Computed values

crystal  space group  theory  theoretical band gap of the nonpolar reference structure [eV]
CaTeO3  P21  r²SCAN  3.90
monoclinic Cu₂S₃Si  Cc  r²SCAN  0.96